DFT results

Task: estimate the DFT-r2SCAN result for Ca₂Pd₄Sb₃As in No. 115.
Answer: CIE L* 78, CIE 1976 a* coordinate 3, color parameter b* 31 and C* (CIELAB color) 32